r2SCAN meta-GGA run on monoclinic Zn2Co3O8 (C2/m, monoclinic) (remark: the magnetic order is undecided) finished: magnetic moment = 3.00 μB per formula unit
optPBE-vdW run on cubic Cr4AgZnSe8 (F-43m, cubic) finished: magnetic moment per formula unit = 11.09 μB
r2SCAN meta-GGA run on LaIrO5 (P-1) finished: magnetic moment per formula unit = 0.00 μB
LDA+U run on triclinic Ti2TaVO8 (P1, triclinic) (remark: another spin order may be lower) finished: total spin moment = 2.00 μB per formula unit
r2SCAN meta-GGA run on hexagonal TlHf3S6 (P-62m, hexagonal) finished: net magnetic moment = 0.00 μB/formula unit
vdW-DF3-opt2 run on 1T-TiSe2 (P-3m1, trigonal) finished: magnetic moment = 0.00 μB/formula unit
DFT (PBE) run on orthorhombic NiFe7B4 (Cmm2, orthorhombic) (remark: another spin order may be lower) finished: total spin moment per formula unit = 12.15 μB
r²SCAN+rVV10 run on rhombohedral Mg3NTe2 (R-3m, rhombohedral) finished: magnetic moment per formula unit = 0.00 μB